Calculated properties

- La3Nb2N5Se2 [I4/mmm], (101) surface, ending in half a plane of La over N: r2SCAN meta-GGA tensile surface stress averaged over directions 0.9 N/m
- monoclinic PrICl₂ [P2₁/m, #11]: r2SCAN+rVV10 electron density of states mass 1.1 m_e, effective density of conduction states at 300 K 2.9e+19 per cm³, distance to the next conduction band 0.15 eV, hole mass 2.1 m_e, hole density of states mass 4.4 m_e, effective density of valence states at 300 K 2.3e+20 per cm³
- tetragonal La₂RhIrP₂O₂ [P4̄m2, #115]: r2SCAN meta-GGA net magnetic moment 0.00 μB per atom
- orthorhombic SrCu₅As₃ [Cmcm, #63]: r2SCAN meta-GGA states at the Fermi level 0.34 per eV per atom
- tetragonal Hf₃Ir₅B₂ [P4/mbm, #127], Pd atom occupying an Ir lattice site (12-fold site), dopant: Pd, 5%: DFT (PBEsol) density of states within about 0.4 eV of the Fermi level 0.358 states/eV per atom
- hexagonal Sr₂Zn₂GeSi [P6̄m2, #187]: HSE06 hybrid DFT calculated band gap 0.00 eV
- Ce2UN4 [Pbam]: r2SCAN meta-GGA volume 15.4 Å³ per atom
- rhombohedral Mg₃Zr₂ [R3̄m, #166], +2% biaxial strain parallel to (0001): r2SCAN meta-GGA lowest optical phonon at the zone centre (negative if imaginary) 65.99 cm⁻¹
- hexagonal Sc₂CoNi₃ [P6₃/mmc, #194]: r2SCAN meta-GGA electrons per atom (filled shells, Sc 3d) 2.0, band centre from the Fermi level (filled shells, Sc 3d) -2.23 eV, electrons per atom (filled shells, Co 3d) 7.8, band centre from the Fermi level (filled shells, Co 3d) -2.50 eV, electrons per atom (filled shells, Ni 3d) 8.8, band centre from the Fermi level (filled shells, Ni 3d) -2.18 eV
- Ni2InSb [P-6m2]: HSE06 hybrid DFT calculated band gap 0.00 eV
- triclinic C₃H₇O₂N [P1̄, #2]: r2SCAN+rVV10 mean Bader charge (C) 0.87 e, mean Bader charge (H) 0.17 e, mean Bader charge (O) -1.23 e, mean Bader charge (N) -1.33 e
- cubic NbFeSb [F4̄3m, #216], evaluated at temperature T = 600 K: r2SCAN meta-GGA frequency below which heat is carried (50%) 109 cm-1, frequency below which heat is carried (90%) 204 cm-1
- In3HfF7 [Cm]: r2SCAN meta-GGA largest electrons' part of the Pockels coefficient 3.91 pm/V
- monoclinic CdHClF₂ [P2₁/m, #11]: r2SCAN+rVV10 energy above hull 43 meV/atom, cohesive energy 3.18 eV/atom, density 5.04 g/cm³
- ThMn12-type TiBe₁₂, Be and Ti on each other's sites, charge: 0: r2SCAN meta-GGA energy to exchange two nearby atoms 3.97 eV
- Ba3AuZn3 [C2/m]: r2SCAN meta-GGA electrons per atom (filled shells, Ba 5p) 6.0, band centre from the Fermi level (filled shells, Ba 5p) -14.28 eV, electrons per atom (filled shells, Au 5d) 9.8, band centre from the Fermi level (filled shells, Au 5d) -4.77 eV, electrons per atom (filled shells, Zn 3d) 10, band centre from the Fermi level (filled shells, Zn 3d) -7.40 eV